Calculated properties

compound  symmetry  case  theory  remark  result  experimental value
BaLa3Ni2O8  Amm2  -  r2SCAN+U  -  effective density of states for holes at T = 300 K 6.7e+19 per cm³; separation of the two highest valence bands in the VBM spin channel 0.09 eV; energy distance to the opposite-spin VBM 0.64 eV  -
Si-Al-Mg-Ca-O-N glass (cation ratio Si:Al:Mg:Ca = 61:15:13:11, N/(N+O) = 0.45)  -  -  r2SCAN+rVV10  a learned potential made the glass; this method failed its lab check; its conductivities tend to be low  Allen-Feldman thermal conductivity at 300 K 1.08 W m-1 K-1; heat diffusivity at 300 K 0.513 mm²/s  -
ScPd5Si  P4/mmm  -  DFT-r2SCAN  -  formation energy -0.85 eV per atom  -
WC-type NbN  P-6m2  -  DFT-HSE06  without LO-TO splitting  highest Γ-point phonon frequency 562 1/cm  -
ordered Hf0.875Zr0.125O2  P1  holes in the valence band  r2SCAN+SOC  -  S at carrier concentration 1e+18 cm⁻³ and T = 900 K 813 μV/K; S at carrier concentration 1e+19 cm⁻³ and T = 900 K 615 μV/K; S at carrier concentration 1e+20 cm⁻³ and T = 900 K 417 μV/K; S at carrier concentration 1e+21 cm⁻³ and T = 900 K 225 μV/K  -
LaOF(001)/SrSnO3(010) junction  -  -  r2SCAN+rVV10 with HSE06 band edges  -  VBO (LaOF − SrSnO3) 0.92 eV; CBO (LaOF − SrSnO3) 3.74 eV  -
cubic Laves phase PrPt2  -  -  DFT-PBEsol  -  lattice parameter a 7.720 Å  a = 7.709 Å
potassium erbium tungstate  C2/c  neutral V(Er) center, Er-rich regime  DFT-r2SCAN  -  energy of formation 15.28 eV  -